With r2SCAN, we obtain for MoAl2 in P6422 a unit cell volume of 136.8 Å³, a number of atoms in the cell of 9 and a volume per atom of 15.20 Å³.
Calculations on NiGaSe2 in Amm2, #38 with PBEsol yield a unit cell volume (Z = 8) of 658.5 Å³ and a volume per atom of 20.58 Å³.
Calculations on ordered Mg0.5Zn0.5Ga2O4 in F-43m, #216 with PBEsol yield a unit cell volume of 591.0 Å³ and a number of atoms in the cell of 56.
With PET-OMAD-S+D3(BJ) (machine-learned potential), we obtain for Al3InAs2Sb2 in Fmm2 a unit cell volume (32 atoms) of 840.3 Å³ and a volume per atom of 26.26 Å³.
Calculations on Nb4VN5 in R-3m with LDA yield a unit cell volume (hexagonal axes, Z = 3) of 298.3 Å³.
With r2SCAN, we obtain for Ca2YIn in P4mm a unit cell volume (Z = 1) of 135.7 Å³.
Calculations on ordered Cd0.8Hg0.2S in Cm, #8 with PBEsol yield a unit cell volume of 499.0 Å³ and a number of atoms in the cell of 20.
With PBEsol, we obtain for Ru5CoAl6 in P4/mmm, #123 a unit cell volume of 154.8 Å³ and a number of atoms in the cell of 12.
With HSE06, we obtain for CsNa2Bi in Fm-3m, #225 a unit cell volume (Z = 4) of 548.0 Å³ and a volume per atom of 34.25 Å³.
With r2SCAN, we obtain for BeAg2SiSe4 in I-4 a unit cell volume of 358.3 Å³ and a number of formula units Z of 2.
Calculations on face-centered cubic cadmium metal with vdW-DF-C09 yield a unit cell volume of 82.76 Å³, a number of atoms in the cell of 4 and a volume per atom of 20.69 Å³.
With r2SCAN+rVV10, we obtain for C4H8AgN3S in P21/m, #11 a unit cell volume of 720.8 Å³ and a number of formula units Z of 4.